First-principles data

Within AM05, rock-salt EuS (space group Fm-3m) is found to have a total spin moment of 6.9 μB/formula unit.

Within DFT-r2SCAN, tetragonal CrRh (space group P4/mmm) is found to have a magnetic moment of 0.00 μB per formula unit.

hexagonal LuFe3Co2 (space group P6/mmm) was studied in DFT-r2SCAN, where its total moment μ_tot equals 10.55 μB per formula unit.

Within DFT-r2SCAN, YMnIr (space group Imma) is found to have a total spin moment of 0.00 μB per formula unit.